Compound & Symmetry & Method & Remark & Result \\
\hline
Pt2Si & I4/mmm & PET-OMATPES (a learned potential that was trained on r2SCAN), at its own relaxed structure and not DFT's & - & cell volume (6 atoms) 93.48 Å³; volume per atom 15.58 Å³ \\
B2 MgY & - & rVV10 & - & volume of the unit cell 54.36 Å³; number of formula units Z 1 \\
ordered Sn0.5Ge0.5 & No. 194 & PET-MAD-S 1.6 (machine-learned potential) & - & cell volume V (4 atoms) 98.17 Å³ \\
luzonite-type In0.25Ga0.75N & - & HSE06 hybrid DFT & - & cell volume (8 atoms) 98.56 Å³; volume per atom 12.32 Å³ \\
CNTaZr & No. 160 & GGA-PBE & - & cell volume (hexagonal axes, 12 atoms) 141.1 Å³; volume per atom 11.76 Å³ \\
IrSiTi & No. 62 & MS1 & - & unit cell volume 172.5 Å³; number of formula units Z 4 \\
germanium disulfide & No. 122 & r2SCAN+rVV10 & - & unit cell volume 880.6 Å³; number of formula units Z 12 \\
AsGa2In3P4 & No. 160 & GGA-PBE & - & volume of the conventional unit cell (hexagonal axes) 744.1 Å³; number of formula units Z 3 \\
N2NbZr3 & No. 38 & GGA-PBEsol & - & cell volume 180.8 Å³; number of formula units Z 2; volume per atom 15.07 Å³ \\
BaPt4Sr3Te4 & No. 12 & PET-MAD-S 1.6+D3(BJ) (machine-learned potential) & - & volume of the conventional unit cell 643.0 Å³; number of formula units Z 2 \\
Cs2CuNbSe4 & Fddd & r2SCAN+rVV10 & - & volume of the unit cell (64 atoms) 2108 Å³ \\
VBSeS3 & P-1 & r2SCAN+rVV10 & - & conventional cell volume (12 atoms) 236.8 Å³ \\
Na2TeF6 & P-31m & r2SCAN meta-GGA & - & volume of the conventional unit cell (Z = 1) 129.2 Å³ \\
N2NiOSr3 & No. 123 & GGA-PBEsol & not the ground state & cell volume (7 atoms) 122.3 Å³ \\
Mo2NiRh & No. 139 & r2SCAN meta-GGA & - & unit-cell volume 110.3 Å³; number of formula units Z 2; volume per atom 13.79 Å³ \\
Ge3MoSi3W2 & No. 5 & GGA-PBE & - & unit cell volume (Z = 2) 261.0 Å³ \\